## Ag1 Au1 Cu2 (P4/mmm)
EAM (force field) results
frequency of the lowest Γ-point optical mode (negative values denote imaginary frequencies): 91.25 cm-1